Simulation summary

## zinc-blende GeC (F-43m)
PBEsol results
volume of the conventional unit cell (8 atoms): 95.05 Å³

## NiAu6Zn5 (Immm)
r²SCAN results
volume of the conventional unit cell: 366.7 Å³
number of formula units Z: 2